Calculated properties

According to HSE06 + SOC, electrons as charge carriers in Sr₂LiGe₃ in #69 has an absolute Seebeck coefficient S(T = 600 K) at doping level N = 1e+18 cm⁻³ of -13 uV/K, an absolute Seebeck coefficient S(T = 600 K) at doping level N = 1e+19 cm⁻³ of -13 uV/K, an absolute Seebeck coefficient S(T = 600 K) at doping level N = 1e+20 cm⁻³ of -15 uV/K and an absolute Seebeck coefficient S(T = 600 K) at doping level N = 1e+21 cm⁻³ of -34 uV/K.

At the r²SCAN + SOC level, p-type carriers in zinc blende aluminum phosphide in #216 shows an absolute Seebeck coefficient S(T = 600 K) at doping level N = 1e+18 cm⁻³ of 688 uV/K, an absolute Seebeck coefficient S(T = 600 K) at doping level N = 1e+19 cm⁻³ of 490 uV/K, an absolute Seebeck coefficient S(T = 600 K) at doping level N = 1e+20 cm⁻³ of 295 uV/K and an absolute Seebeck coefficient S(T = 600 K) at doping level N = 1e+21 cm⁻³ of 119 uV/K.

According to r²SCAN + SOC, electrons as charge carriers in Zr₃Sr₂O₈ in #12 has an absolute Seebeck coefficient S(T = 600 K) at doping level N = 1e+18 cm⁻³ of -649 uV/K, an absolute Seebeck coefficient S(T = 600 K) at doping level N = 1e+19 cm⁻³ of -451 uV/K, an absolute Seebeck coefficient S(T = 600 K) at doping level N = 1e+20 cm⁻³ of -259 uV/K and an absolute Seebeck coefficient S(T = 600 K) at doping level N = 1e+21 cm⁻³ of -106 uV/K.

According to r²SCAN + SOC, electrons as charge carriers in Ni₄TiZr₂Sb₄ in #121 (remark: The undoped crystal's own electrons and holes change the coefficient by 10 μV/K or more up to 10¹⁸ per cm³ at 600 K and up to 10¹⁹ at 900 K, and the second set's often at heavier doping and lower temperature too. Those values hang on the gap, and on giving electrons and holes the same relaxation time. HSE06 gives these bands a gap of 0.69 eV) has an absolute Seebeck coefficient S(T = 600 K) at doping level N = 1e+18 cm⁻³ of -475 uV/K, an absolute Seebeck coefficient S(T = 600 K) at doping level N = 1e+19 cm⁻³ of -479 uV/K, an absolute Seebeck coefficient S(T = 600 K) at doping level N = 1e+20 cm⁻³ of -288 uV/K and an absolute Seebeck coefficient S(T = 600 K) at doping level N = 1e+21 cm⁻³ of -126 uV/K.

According to r²SCAN + SOC, p-type carriers in Y₃ONS₂ in #12 has an absolute Seebeck coefficient S(T = 600 K) at doping level N = 1e+18 cm⁻³ of 652 uV/K, an absolute Seebeck coefficient S(T = 600 K) at doping level N = 1e+19 cm⁻³ of 454 uV/K, an absolute Seebeck coefficient S(T = 600 K) at doping level N = 1e+20 cm⁻³ of 260 uV/K and an absolute Seebeck coefficient S(T = 600 K) at doping level N = 1e+21 cm⁻³ of 101 uV/K.

At the r²SCAN + SOC level, holes in γ-BaAlF5 in P21 (remark: The holes are so heavy that they may hop rather than move in bands, which the calculation assumes) shows an absolute Seebeck coefficient S(T = 600 K) at doping level N = 1e+18 cm⁻³ of 863 uV/K, an absolute Seebeck coefficient S(T = 600 K) at doping level N = 1e+19 cm⁻³ of 665 uV/K, an absolute Seebeck coefficient S(T = 600 K) at doping level N = 1e+20 cm⁻³ of 466 uV/K and an absolute Seebeck coefficient S(T = 600 K) at doping level N = 1e+21 cm⁻³ of 271 uV/K.

According to HSE06 + SOC, p-type carriers in PdP₂O₆ in #15 (remark: The holes are so heavy that they may hop rather than move in bands, which the calculation assumes) has an absolute Seebeck coefficient S(T = 600 K) at doping level N = 1e+18 cm⁻³ of 827 uV/K, an absolute Seebeck coefficient S(T = 600 K) at doping level N = 1e+19 cm⁻³ of 628 uV/K, an absolute Seebeck coefficient S(T = 600 K) at doping level N = 1e+20 cm⁻³ of 430 uV/K and an absolute Seebeck coefficient S(T = 600 K) at doping level N = 1e+21 cm⁻³ of 227 uV/K.

At the r²SCAN + SOC level, electrons as charge carriers in Ga₂Cu₂TeSe₃ in #5 (remark: The undoped crystal's own electrons and holes change the coefficient by 10 μV/K or more up to 10¹⁸ per cm³ at 900 K, and the second set's often at heavier doping and lower temperature too. Those values hang on the gap, and on giving electrons and holes the same relaxation time. r2SCAN usually makes a gap too narrow. HSE06 gives these bands a gap of 1.22 eV) shows an absolute Seebeck coefficient S(T = 600 K) at doping level N = 1e+18 cm⁻³ of -271 uV/K, an absolute Seebeck coefficient S(T = 600 K) at doping level N = 1e+19 cm⁻³ of -115 uV/K and an absolute Seebeck coefficient S(T = 600 K) at doping level N = 1e+20 cm⁻³ of -55 uV/K.

At the HSE06 + SOC level, electrons in Lu(SeO3)F in P21/m shows an absolute Seebeck coefficient S(T = 600 K) at doping level N = 1e+18 cm⁻³ of -657 uV/K, an absolute Seebeck coefficient S(T = 600 K) at doping level N = 1e+19 cm⁻³ of -459 uV/K, an absolute Seebeck coefficient S(T = 600 K) at doping level N = 1e+20 cm⁻³ of -265 uV/K and an absolute Seebeck coefficient S(T = 600 K) at doping level N = 1e+21 cm⁻³ of -101 uV/K.

According to r²SCAN + SOC, p-type carriers in Hg₄MgTe₅ in #119 (remark: The undoped crystal's own electrons and holes change the coefficient by 10 μV/K or more up to 10¹⁹ per cm³ at 300 K, up to 10¹⁹ at 600 K and up to 10²⁰ at 900 K, and the second set's often at heavier doping and lower temperature too. Those values, of which some even have their sign reversed, hang on the gap, and on giving electrons and holes the same relaxation time. r2SCAN can close a real gap. HSE06 gives these bands a gap of 0.22 eV) has an absolute Seebeck coefficient S(T = 600 K) at doping level N = 1e+18 cm⁻³ of -62 uV/K, an absolute Seebeck coefficient S(T = 600 K) at doping level N = 1e+19 cm⁻³ of 65 uV/K, an absolute Seebeck coefficient S(T = 600 K) at doping level N = 1e+20 cm⁻³ of 156 uV/K and an absolute Seebeck coefficient S(T = 600 K) at doping level N = 1e+21 cm⁻³ of 56 uV/K.

At the HSE06 + SOC level, electrons as charge carriers in BYNO in #87 shows an absolute Seebeck coefficient S(T = 600 K) at doping level N = 1e+18 cm⁻³ of -731 uV/K, an absolute Seebeck coefficient S(T = 600 K) at doping level N = 1e+19 cm⁻³ of -533 uV/K, an absolute Seebeck coefficient S(T = 600 K) at doping level N = 1e+20 cm⁻³ of -335 uV/K and an absolute Seebeck coefficient S(T = 600 K) at doping level N = 1e+21 cm⁻³ of -144 uV/K.

According to r²SCAN + SOC, electrons as charge carriers in In₂BaTe₄ in #66 has an absolute Seebeck coefficient S(T = 600 K) at doping level N = 1e+18 cm⁻³ of -431 uV/K, an absolute Seebeck coefficient S(T = 600 K) at doping level N = 1e+19 cm⁻³ of -241 uV/K and an absolute Seebeck coefficient S(T = 600 K) at doping level N = 1e+20 cm⁻³ of -110 uV/K.